Simulation summary

ThTi2O6 [C2/c] by HSE06 → calculated smallest direct gap 5.12 eV, calculated band gap including spin-orbit coupling 4.93 eV, ρ 6.48 g/cm^3, E_hull (compound itself excluded from the hull) 10 meV/atom; vs measured: density = 6.462 g/cm³ (α, synthetic, flux method, X-ray diffraction)
Na2NiMn2O6 [C2/m] by r²SCAN+U shifted to the HSE06 gap → refractive index at 589 nm normal to the ab plane 2.07, refractive index along the a axis at 589 nm 2.39, index of refraction along b at a wavelength of 589 nm 2.40
hexagonal Y3PdPt2In3 [No. 189], (10-10) surface, outermost layer half a plane of YPdIn, subsurface In by r2SCAN → azimuthally averaged tensile surface stress 0.9 N/m
rhombohedral Na2TiTeO6 [No. 146], neutral vacant Ti site (Vac(Ti)), 40-atom cell by PBEsol → total magnetic moment per cell 4 μB, maximum atom-resolved spin moment 0.545 μB